DFT results

At the r2SCAN+rVV10 level, T′-phase neodymium copper oxide shows a formation energy from the elements of -2.88 eV atom⁻¹.

According to DFT (r2SCAN), Sn$_3$Bi$_2$P$_6$ (space group R3m) has a formation energy from the elements of 0.11 eV atom⁻¹.

At the DFT (r2SCAN) level, Li3Mg(CO3)(PO4) (space group P21) shows a formation energy from the elements of -2.39 eV atom⁻¹.

According to DFT (r2SCAN), NiPtGe (space group P4/nmm) has a formation energy from the elements of -0.39 eV atom⁻¹.